Within PET-OMat-S (machine-learned potential), Al$_2$CoRu (P4/mmm) is found to have a unit cell volume (4 atoms) of 50.62 Å³.
Within DFT (PBEsol), AgInS2 (Pna21) is found to have a unit cell volume of 381.8 Å³ and a number of formula units Z of 4.
Within DFT (PBEsol), O$_7$Sc$_2$Ti$_2$ (C2/m) is found to have a cell volume V (Z = 2) of 285.1 Å³.
SrHCl (P4/nmm) was studied in RPBE, where its cell volume V equals 127.2 Å³ and its number of atoms in the cell equals 6.
Bi$_3$IO$_4$ (P4/mmm) was studied in r2SCAN+D4, where its volume of the conventional unit cell equals 152.4 Å³ and its number of formula units Z equals 1.
Within r2SCAN+rVV10, Na6Sb7S13 (R-3) is found to have a unit cell volume (hexagonal axes) of 1791 Å³ and a number of formula units Z of 3.
Within DFT (PBEsol), Ni2AgGa2 (P-3m1) is found to have a volume of the conventional unit cell (5 atoms) of 71.66 Å³ and a volume per atom of 14.33 Å³.
AsCd$_4$CsP$_2$ (P4/mmm) was studied in SevenNet-0+D3(BJ) (machine-learned potential), where its unit cell volume (Z = 1) equals 209.8 Å³.
Within r2SCAN+D3(BJ)-ATM+SOC, Sr2HgSn (I4/mmm) is found to have a volume of the conventional unit cell of 254.4 Å³ and a number of atoms in the cell of 8.
Within DFT (r2SCAN), MgBe4CN2 (R-3m) is found to have a unit-cell volume (hexagonal axes, 24 atoms) of 174.5 Å³.
Ba3MgNb2O9 (P-3m1) was studied in optB86b-vdW, where its conventional cell volume equals 204.8 Å³ and its number of formula units Z equals 1.
Within DFT (r2SCAN), AlGa$_{15}$H$_{16}$O$_{32}$ (P2) is found to have a volume of the unit cell (64 atoms) of 493.4 Å³ and a volume per atom of 7.710 Å³.